{"compound": "CsTe2O6", "space_group": "R-3m, No. 166", "method": "GGA-PBE", "density [g/cc]": 5.45, "E_compound − E_competing phases [meV atom⁻¹]": -88, "cohesive energy of the solid [eV atom⁻¹]": 3.84}
{"compound": "tetragonal Rb2KInF6", "method": "r²SCAN", "density [g/cc]": 3.90, "E_compound − E_competing phases [meV atom⁻¹]": -12, "cohesive energy of the solid [eV atom⁻¹]": 4.00}